DFT results

CaFeF<sub>6</sub> (space group P-1)
functional: GW (G₀W₀@r2SCAN)
separation of the spin-resolved valence band edges E<sub>v</sub>↑ and E<sub>v</sub>↓: 1.66 eV
absolute energy difference between the majority- and minority-spin CBMs: 0.96 eV
spectral weight of the quasiparticle peak at the VBM: 0.75
quasiparticle weight at the conduction band minimum: 0.71

LaMoO<sub>4</sub> (space group I4<sub>1</sub>/a)
functional: GW (G₀W₀@r2SCAN)
separation of the spin-resolved valence band edges E<sub>v</sub>↑ and E<sub>v</sub>↓: 3.57 eV
absolute energy difference between the majority- and minority-spin CBMs: 0.18 eV
spectral weight of the quasiparticle peak at the VBM: 0.72
quasiparticle weight at the conduction band minimum: 0.73